Formula, Space group, Method, Remark, Mixing energy relative to TaCo and NbCo in the Cmcm structure [meV/atom]
TaNb3Co4, Pm, HSE06 hybrid DFT, doubtful: it includes the strain energy of another functional's geometry, -0.491